Simulation summary

Compound; Space group; Functional; Result
Si2N2O; Cmc21; GGA-PBEsol; "conventional cell volume 239.5 Å³; number of formula units Z 4"
tetragonal RuTa; -; BLYP; "conventional cell volume 33.26 Å³; number of atoms in the cell 2"
RbBa2O; Cmme; r²SCAN+rVV10; "conventional cell volume 935.5 Å³; number of formula units Z 4; volume per atom 58.47 Å³"
Cs2KLaF6; Fm-3m; GGA-PBE; conventional cell volume (Z = 4) 962.0 Å³
alpha-tantalum hemicarbide; P-3m1, no. 164; OFR2; "conventional cell volume 41.16 Å³; number of formula units Z 1"
magnesium titanium oxide (Mg6TiO8); Cmcm, no. 63; r2SCAN meta-GGA; "conventional cell volume 593.4 Å³; number of formula units Z 4"
YHF; P4/nmm, no. 129; rev-vdW-DF2; conventional cell volume (6 atoms) 75.54 Å³
Ti3Mo; P4/nmm; HSE06 hybrid DFT; "conventional cell volume 133.9 Å³; number of atoms in the cell 8"